DFT results

Experimentally, BaSnO3 (Pm-3m) at ambient pressure has a band gap of 3.0 eV. Calculations on BaSnO3 in R-3 (at 10 GPa) with DD-RSH-CAM yield a theoretical bandgap energy of 6.06 eV.